Simulation summary

r2SCAN meta-GGA gives monoclinic NbTiYO<sub>6</sub> (P2<sub>1</sub>/c, No. 14) a volume of the conventional unit cell (Z = 4) of 422.6 Å³.
r2SCAN+D3(BJ) gives trigonal Sc<sub>3</sub>TeS<sub>2</sub> (P-3m1, No. 164) a cell volume V (12 atoms) of 267.9 Å³.
PET-OMat-S (machine-learned potential) gives TiMoN (P3m1) a unit-cell volume of 36.89 Å³, a number of atoms in the cell of 3 and a volume per atom of 12.30 Å³.
HISS predicts that cubic perovskite strontium metagermanate has a unit cell volume of 53.74 Å³, a number of formula units Z of 1 and a volume per atom of 10.75 Å³.
r2SCAN meta-GGA predicts that orthorhombic V<sub>2</sub>TiHfGe<sub>2</sub> (Cmmm, No. 65) has a unit cell volume of 377.9 Å³ and a number of atoms in the cell of 24.
HSE06 hybrid DFT gives rhombohedral BiLiSe<sub>2</sub> (R-3m, No. 166) a unit cell volume (hexagonal axes) of 288.2 Å³, a number of atoms in the cell of 12 and a volume per atom of 24.02 Å³.
r2SCAN meta-GGA predicts that orthorhombic PtZrGe (Pnma, No. 62) has a cell volume (12 atoms) of 205.6 Å³ and a volume per atom of 17.13 Å³.
PET-MAD-S 1.6 (machine-learned potential) predicts that rhombohedral Bi<sub>3</sub>Tl<sub>4</sub>Na<sub>4</sub>Cs<sub>4</sub>Sb (R3m, No. 160) has a conventional cell volume (hexagonal axes) of 1941 Å³, a number of formula units Z of 3 and a volume per atom of 40.43 Å³.
rSCAN predicts that monoclinic MoNbCN (C2, No. 5) has a unit cell volume of 169.8 Å³ and a number of formula units Z of 4.
DFT (PBEsol) gives BeNbOsGa (F-43m) a unit cell volume (Z = 4) of 219.9 Å³.
DFT (PBEsol) gives tetragonal FeYB (P4/nmm, No. 129) a volume of the unit cell (6 atoms) of 93.30 Å³ and a volume per atom of 15.55 Å³.
MACE-MPA-0 (machine-learned potential) gives tetragonal Ta<sub>3</sub>B<sub>2</sub> (P4/mbm, No. 127) a volume of the unit cell of 126.9 Å³ and a number of atoms in the cell of 10.